First-principles data

Li₂FeO₃ [P1̄] was studied in PBEsol+DMFT at 600 K, paramagnetic, where its largest single-axis instantaneous local moment from dynamical mean-field theory equals 3.92 μ_B and its max. long-lived local moment mz (DMFT, PM phase) equals 3.8 μ_B.
Within PBEsol+DMFT at 600 K, paramagnetic, BiCrTeO₆ [P3̄1c] is found to have a largest single-axis instantaneous local moment from dynamical mean-field theory of 3.07 μ_B, a max. long-lived local moment mz (DMFT, PM phase) of 2.9 μ_B and a DMFT band gap in the paramagnetic phase of 2.7 eV.
orthorhombic LaMnO₃ was studied in PBEsol+DMFT at 600 K, paramagnetic, where its largest single-axis instantaneous local moment from dynamical mean-field theory equals 4.00 μ_B, its max. long-lived local moment mz (DMFT, PM phase) equals 3.9 μ_B and its Eg (DMFT, paramagnetic) equals 0.0 eV. Measurements on it find a band gap of 1.1 eV (approximate value).
FeAl₂I₈ [C2/m] was studied in PBEsol+DMFT at 600 K, paramagnetic, where its largest single-axis instantaneous local moment from dynamical mean-field theory equals 3.90 μ_B, its max. long-lived local moment mz (DMFT, PM phase) equals 3.9 μ_B and its DMFT band gap in the paramagnetic phase equals 2.0 eV.